First-principles data

InLaSeTe2Zn (Pm)
functional: AM05
remark: doubtful: it includes the strain energy of another functional's geometry
energy of mixing from LaInZnTe3 and LaInZnSe3 in the P21/m structure: 9.266 meV/atom